CaPdF6 (Fm-3m, No. 225) by LC-ωPBE => calculated band gap 10.20 eV
RbDy2CuS4 (Cmcm, No. 63) by r²SCAN+rVV10 (remark: 4f levels left out) => calculated band gap 1.15 eV
GaAlPSb (Pmc21, No. 26), keeping the GaAlAsSb lattice by hybrid DFT (HSE06) => calculated band gap 0.80 eV
Ga4P3N (P63mc, No. 186) by HISS => calculated band gap 1.67 eV
CsTc3Se4Br2 (P21/c, No. 14) by hybrid DFT (HSE06) => calculated band gap 1.61 eV
Na6O(PO4)Br (F-43m, No. 216) by hybrid DFT (HSE06) => calculated band gap 3.97 eV
InTa3Se6 (P-62m, No. 189) by DFT (PBEsol) => calculated band gap 0.00 eV
Ta2ZrTiSi4 (Pm, No. 6), keeping the Hf2ZrTiSi4 lattice by WC => calculated band gap 0.00 eV